First-principles data

When Cl1 Te1 Y1 (Pmmn) is calculated with vdW-DF-cx, the unit cell volume is 194.6 Å³, the number of atoms in the cell is 6 and the volume per atom is 32.44 Å³. When LaY3Sn4 (Cm) is calculated with r2SCAN+SOC, the unit cell volume is 460.1 Å³, the number of atoms in the cell is 16 and the volume per atom is 28.76 Å³. When Hg3 S4 Sn1 (P-43m) is calculated with r2SCAN, the unit cell volume is 222.6 Å³ and the number of atoms in the cell is 8. When S4 Si1 Sr2 (P21/m) is calculated with r2SCAN, the unit cell volume is 344.8 Å³ and the number of atoms in the cell is 14. We ran r2SCAN+D4 on WMo3Te6Se2 (P-6m2) and found that its unit cell volume is 294.0 Å³ and its number of formula units Z is 1. When half-Heusler HfIrAs (F-43m) is calculated with WC, the unit cell volume is 224.6 Å³ and the number of atoms in the cell is 12. We ran HSE06 on Ag2 S4 Si1 Sr1 (I-42m) and found that its unit cell volume is 355.0 Å³ and its number of formula units Z is 2. When As4 Mg1 W1 Zn2 (I-42m) is calculated with r2SCAN, the unit cell volume is 380.5 Å³ and the number of formula units Z is 2. When Br3 Ge1 Rb1 (P21) is calculated with r2SCAN+rVV10, the unit cell volume is 339.2 Å³ and the number of atoms in the cell is 10. When Cr8 O21 (P-1) is calculated with r2SCAN, the unit cell volume is 403.4 Å³ and the number of atoms in the cell is 29. We ran r2SCAN on Li6Mg (R-3) and found that its unit cell volume (hexagonal axes) is 438.1 Å³ and its number of formula units Z is 3. We ran LDA on Ag1 Al1 (Fd-3m) and found that its unit cell volume is 503.4 Å³ and its number of formula units Z is 16. We ran LDA on Ca1 Cd1 O6 Sr4 (C2/m) and found that its unit cell volume (24 atoms) is 359.5 Å³. We ran PBEsol on Co2 Ni1 Si6 (I4/mmm) and found that its unit cell volume is 226.6 Å³ and its number of atoms in the cell is 18. When Co1 Pt2 Si6 (I4/mmm) is calculated with AM05, the unit cell volume (18 atoms) is 262.1 Å³. We ran PBEsol on Bi1 Ga1 In2 Sb2 (Imm2) and found that its unit cell volume is 400.7 Å³ and its number of formula units Z is 2.